Computed values

C6FeN6Sn2 [P-3, No. 147]; r2SCAN+rVV10; cell volume V (15 atoms) 229.8 Å³
Pd2PtTl [P4/mmm, No. 123]; r2SCAN meta-GGA; cell volume V (4 atoms) 66.78 Å³
ordered Ca0.5Sr0.5SnO3 [P4/mmm, No. 123]; MS2; cell volume V 132.4 Å³; number of atoms in the cell 10
Au2CdHfSe2Te2 [Fmm2, No. 42]; r2SCAN meta-GGA; cell volume V (Z = 4) 955.1 Å³; volume per atom 29.85 Å³
K3CoF5 [I4/mcm]; PBE+U; cell volume V (36 atoms) 649.8 Å³
P3Rb5Sn [P21/c, No. 14]; r2SCAN+rVV10; cell volume V (Z = 4) 1184 Å³
α-MoSi2 [I4/mmm, No. 139]; optB88-vdW; cell volume V (6 atoms) 82.56 Å³
La2LiMg4Pt [Amm2, No. 38]; PET-OMAD-S (machine-learned potential); cell volume V (Z = 2) 382.9 Å³; volume per atom 23.93 Å³
B2 HfRu; DFT (PBE); cell volume V 34.04 Å³; number of formula units Z 1
rock-salt INa; r2SCAN meta-GGA; cell volume V (Z = 4) 269.7 Å³; volume per atom 33.71 Å³
C10H15N3O5 [P21, No. 4]; r2SCAN+rVV10; cell volume V 549.1 Å³; number of atoms in the cell 66
chalcopyrite MgSiAs2 [I-42d]; DFT (PBEsol); cell volume V (16 atoms) 374.1 Å³
Pr2Fe3Co6Si9 [I4/mmm]; DFT (PBEsol); cell volume V (80 atoms) 1014 Å³
BBaF10P [P-62m, No. 189]; r2SCAN meta-GGA; cell volume V (39 atoms) 578.8 Å³
wurtzite CdTe [P63mc]; revPBE; cell volume V (Z = 2) 150.6 Å³; volume per atom 37.65 Å³
Pt3TeS5 [Cm]; HSE06+D3(BJ); cell volume V (18 atoms) 329.4 Å³
AgLaO2 [R-3m, No. 166]; HSE06 hybrid DFT; cell volume V (hexagonal axes) 233.1 Å³; number of atoms in the cell 12; volume per atom 19.43 Å³
Li2O [Pn-3m, No. 224]; DFT (PBEsol); cell volume V (Z = 2) 71.18 Å³
Mg2Zn3S3Se2 [R3m]; DFT-LDA; cell volume V (hexagonal axes) 638.9 Å³; number of formula units Z 3; volume per atom 21.30 Å³
CaMg3N4Rh4 [I4/mmm, No. 139]; HSEsol; cell volume V 310.1 Å³; number of formula units Z 2
Fe4Pd5 [I4/mmm, No. 139]; MEAM (force field); cell volume V (Z = 2) 247.0 Å³; volume per atom 13.72 Å³
nickeline (AsNi) [P63/mmc, No. 194]; r2SCAN meta-GGA; cell volume V 56.34 Å³; number of atoms in the cell 4
Ni2Ag5 [C2/m]; HSEsol+SOC; cell volume V 208.1 Å³; number of formula units Z 2; volume per atom 14.86 Å³
PtS4Zr [P-3m1, No. 164]; PBE+D3(BJ); cell volume V (12 atoms) 234.7 Å³
rhombohedral KNbO3 [R3m, No. 160]; DFT-LDA; cell volume V (hexagonal axes, 15 atoms) 186.8 Å³; volume per atom 12.45 Å³
AgSbSn [F-43m, No. 216]; HSE06 hybrid DFT; cell volume V 316.2 Å³; number of formula units Z 4
Al2As3Ga2N [P-4m2, No. 115]; DFT-LDA; cell volume V 153.3 Å³; number of atoms in the cell 8; volume per atom 19.16 Å³
Ag2NaPS4 [P-421m, No. 113]; MACE-MPA-0+D3(BJ) (machine-learned potential); cell volume V 355.8 Å³; number of formula units Z 2
Au5In2 [C2/c]; DFT (PBEsol); cell volume V (Z = 4) 507.7 Å³
BCu2GaSe4 [I-4, No. 82]; DFT (PBEsol); cell volume V 302.8 Å³; number of atoms in the cell 16; volume per atom 18.93 Å³
Co3Ta [P63/mmc, No. 194]; r2SCAN meta-GGA; cell volume V 95.36 Å³; number of atoms in the cell 8
MnPd3Ni4 [I4/mmm]; r2SCAN meta-GGA; cell volume V (Z = 2) 203.6 Å³